r²SCAN gives MgGaAl<sub>6</sub> (space group Amm2) a Ga 4s partial density of states at the Fermi level per eV per Ga atom of 0.085, a Ga 4p partial density of states at the Fermi level per eV per Ga atom of 0.25 and an Al 3p partial density of states at the Fermi level per eV per Al atom of 0.24.
optPBE-vdW gives CaIn2Sb (space group P4/mmm) an E<sub>f</sub> of -0.45 eV/atom.
r2SCAN+rVV10 with HSE06 band edges predicts that a vacancy on the selenium sublattice in La<sub>3</sub>ZnGaSe<sub>7</sub> (space group P6<sub>3</sub>) (Wyckoff position 6c at (0.09, 0.57, 0.73)) (remark: further charges may be stable) has a FWHM at 300 K of the luminescence from electron capture by a centre of charge +2 of 0.49 eV.
r2SCAN+rVV10 predicts that La<sub>6</sub>Sn<sub>2</sub>NF (space group Fm-3m) has an elastic stiffness constant C<sub>11</sub> of 132 GPa, an elastic stiffness constant C<sub>12</sub> of 37.1 GPa and an elastic stiffness constant C<sub>44</sub> of 28.6 GPa.
r2SCAN+rVV10 predicts that LiCeCl5 (space group C2/c) has an avg. Bader charge (Li) of 0.91 e, an avg. Bader charge (Ce) of 2.23 e and an avg. Bader charge (Cl) of -0.63 e.
r2SCAN+rVV10 gives Fm-3m NiSi2(111) on P63/mmc BN(0001) a d<sub>min</sub> (film–substrate) of 3.49 Å and an interface dipole potential of 0.45 eV.
r²SCAN gives EuZn<sub>2</sub>As<sub>2</sub> (space group P-3m1) a Eu 5d partial density of states at the Fermi level per eV per Eu atom of 0.094, a Eu 4f partial density of states at the Fermi level per eV per Eu atom of 0.22, a Zn 3d partial density of states at the Fermi level per eV per Zn atom of 0.002, an As 4s partial density of states at the Fermi level per eV per As atom of 0.004 and an As 4p partial density of states at the Fermi level per eV per As atom of 0.038.
GGA-PBEsol gives Li<sub>3</sub>BiO<sub>4</sub> (space group I-43m) a Poisson's ratio (Hill) of 0.270, a polycrystalline longitudinal sound velocity of 4.979 km s⁻¹, a polycrystalline transverse sound velocity of 2.797 km s⁻¹ and a Θ<sub>D</sub> (elastic) of 426.8 K.
r2SCAN+rVV10 predicts that C<sub>2</sub>H<sub>5</sub>FeN<sub>2</sub>O<sub>3</sub>S (space group C2/c) has a theoretical E<sub>g</sub>^dir of 1.81 eV.
r²SCAN gives La<sub>4</sub>CoSn<sub>2</sub> (space group P2<sub>1</sub>/m) a net spin moment of 0.00 μB per atom.
r²SCAN gives Hf<sub>2</sub>Ni<sub>2</sub>SnGe (space group Pm) a volume of 17.6 Å³/atom.
evGW0@PBEsol gives Al<sub>3</sub>BP<sub>3</sub>Sb (space group Amm2) a theoretical energy band gap of 1.34 eV.
r2SCAN+rVV10 shifted to the HSE06 gap predicts that Li<sub>2</sub>BaTiSe<sub>4</sub> (space group I-42m) has a theoretical absorption threshold measured from the band-gap energy of 0.06 eV, an absorption threshold for vertical transitions at α = 10 μm⁻¹ of 3.07 eV, a direct-transition absorption coefficient α(589 nm) of 0.00 per μm and a limiting efficiency of a 0.5-micrometre-thick solar cell based on the direct absorption spectrum of 10.5 %.
r²SCAN gives Sr<sub>2</sub>Au<sub>4</sub>Zn<sub>2</sub>Ga (space group I4/mmm) a real permittivity ε′ at 633 nm of -8.4 and an imaginary permittivity ε″ at 633 nm of 9.0.
GGA-PBEsol gives aluminium arsenide (at 3 gigapascals) an a of 5.609 Å, a crystallographic density D<sub>x</sub> of 3.835 g/cc, an average nearest-neighbor distance of 2.429 Å, a distance from arsenic to the closest atom in its first coordination shell of 2.429 Å, a d<sub>max</sub> from As to its first coordination shell of 2.429 Å and a change in cell volume of -3.750 %. In the lab, AlAs (F-43m) at ambient pressure shows a = 5.662 Å and a density of 3.79 g/cm³ (298 K).
r2SCAN+SOC predicts that Li8Pb3 (space group R-3m) (remark: The undoped crystal's own electrons and holes change the coefficient by 10 μV/K or more up to 10²⁰ per cm³ at 300 K, up to 10²¹ at 600 K and up to 10²¹ at 900 K, and the second set's often at heavier doping and lower temperature too. Those values hang on the overlap, and on giving electrons and holes the same relaxation time. r2SCAN can close a real gap. HSE06 gives these bands no gap) has an undoped a-axis Seebeck coefficient at 300 K of 3 μV K⁻¹, an undoped a-axis Seebeck coefficient at 600 K of 6 μV K⁻¹, an undoped a-axis Seebeck coefficient at 900 K of 9 μV K⁻¹, a Seebeck coefficient along c at zero doping and T = 300 K of -6 μV K⁻¹, a Seebeck coefficient along c at zero doping and T = 600 K of -9 μV K⁻¹ and a Seebeck coefficient along c at zero doping and T = 900 K of -9 μV K⁻¹.
HSE predicts that Rb2Mg17Te18 (space group P-4m2) has a theoretical E<sub>g</sub>^dir of 2.65 eV.
r2SCAN+rVV10 predicts that P21/m Nb2Se3(10-1) on P21/c Ag2SiS3(001) has a d<sub>min</sub> (film–substrate) of 2.69 Å and an interface dipole potential of -0.254 eV.
r2SCAN+rVV10 predicts that RbCdAs (space group P6<sub>3</sub>/mmc) has an electron mass m* in the basal (ab) plane of 0.023 mₑ and a c-axis electron effective mass of 0.35 mₑ.
r2SCAN shifted to the HSE06 gap predicts that Ca<sub>2</sub>BN<sub>2</sub>F (space group Pnma) has a refractive index in the long-wavelength limit of 1.87, an ion-clamped dielectric constant of 3.50, a refractive index at 589 nm of 1.92, a long-wavelength Δn of 0.191, a Δn at 589 nm of 0.219 and an Abbe number V<sub>d</sub> of 27.
PBE0 gives BaZnO2 (space group P3121) an ion-clamped dielectric constant of 3.58, a lowest zone-center optical phonon frequency of 72 1/cm and an ω<sub>max</sub>(Γ) with LO–TO splitting of 632 1/cm.
r2SCAN+rVV10 predicts that Y<sub>5</sub>IrTe<sub>4</sub> (space group I4/mmm) has a plasma frequency of 3.18 eV, a r.m.s. Fermi speed of 4.46 ×10⁵ m/s, a ρ·λ of 25.1 ×10⁻¹⁶ Ω m², a smallest principal plasma frequency of 0.93 eV, a Drude plasma energy (maximum over directions) of 3.84 eV and a ρλ along the most favorable axis of 17.6 ×10⁻¹⁶ Ω m².
HSE predicts that a chemically disordered alloy of Si<sub>0.061</sub>Sn<sub>0.939</sub>Se<sub>2</sub> (space group P-3m1) has a theoretical band-gap energy (incl. SOC) of 1.17 eV, a smallest direct gap among the calculated k-points of 2.04 eV, a theoretical bowing parameter b of the energy gap of 0.58 eV and a bowing parameter b (with SOC) of 0.36 eV.
r2SCAN+U and HSE06 gives SrCrIrO<sub>6</sub> (space group P312) an ε(0) of 13.0.